Calculated properties

formula; symmetry; functional; resistivity times mean free path, ρλ (in the basal plane) [10⁻¹⁶ Ω m²]; resistivity times mean free path, ρλ (along c) [10⁻¹⁶ Ω m²]
Ga₂PSb; R-3m; PW91; 8.531; 9.767